Computed values

In2BiS4 (space group P4/nnc, no. 126) / r2SCAN+rVV10 / Bi 6s orbital occupancy per atom: 1.9 / occupied Bi 6s band center relative to the valence band maximum: -9.65 eV / Bi 6p orbital occupancy per atom: 2.4 / In 5s orbital occupancy per atom: 0.9 / occupied In 5s band center relative to the valence band maximum: -6.12 eV / In 5p orbital occupancy per atom: 1.5
ReTlO2F4 (space group P-42_1m, no. 113) / r2SCAN+rVV10 / E_above_hull: 23 meV/atom / cohesive energy (E_coh): 4.57 eV atom⁻¹ / calculated density: 5.96 g/cm3 / formation energy with SOC: -2.086 eV atom⁻¹
Sr4LaZn5 (space group P4/mmm) / DFT-r2SCAN / width of the magnon spectrum: 229 meV
C2H7N4NaO2(110) slab (space group Pnma, no. 62), top layer 2 H (out of H4N4), then H, HO (out of NaCHO2), C (out of CHN2), half a plane of H, HN2 (out of CHN2), NaCO (out of NaCHO2), H2N4 (out of H4N4) and H / r2SCAN+rVV10 / energy of occupied surface states above the valence band maximum: 0.20 eV / average surface stress (fxx + fyy)/2 (positive in tension): 0.1 N/m
Mo4Ta3 (space group I4mm, no. 107) / r2SCAN-L (remark: doubtful: it includes the strain energy of another functional's geometry) / ΔE relative to I4/mmm: 47.59 meV/atom
Cu3POSe3 (space group Cm, no. 8) / r2SCAN+SOC (remark: The undoped crystal's own electrons and holes change the coefficient by 10 μV/K or more up to 10¹⁸ per cm³ at 600 K and up to 10¹⁹ at 900 K, and the second set's often at heavier doping and lower temperature too. Those values, of which some even have their sign reversed, hang on the gap, and on giving electrons and holes the same relaxation time. r2SCAN usually makes a gap too narrow. HSE06 gives these bands a gap of 1.28 eV) / S_undoped(300 K) with DOS scattering: -742 μV/K / S_undoped(600 K) with DOS scattering: -389 μV/K / S_undoped(900 K) with DOS scattering: -252 μV/K
ordered Ta0.5Nb0.5 (space group Cmmm, no. 65) / DFT-PBEsol / bulk elastic modulus: 195 GPa
In2MoTi3 (space group P4/mmm, no. 123) / DFT-r2SCAN / mean atomic volume: 18.0 Å3/atom